Q: What does DFT-r2SCAN give for Hf$_{5}$Si$_{4}$ [Pnma, #62]?
A: The volume of the unit cell (Z = 4) is 636.1 Å³.

Q: What does MS2 give for half-Heusler MnPtSn [F$\bar{4}$3m, #216]?
A: The volume of the unit cell is 236.2 Å³, the number of formula units Z is 4 and the volume per atom is 19.68 Å³.

Q: What does DFT-PBEsol give for YWO4 [Cmmm]?
A: The volume of the unit cell (Z = 2) is 154.5 Å³.

Q: What does DFT-HSE06 give for In$_{2}$BiSbS$_{6}$ [Pmn2$_{1}$, #31]?
A: The volume of the unit cell (20 atoms) is 497.3 Å³ and the volume per atom is 24.86 Å³.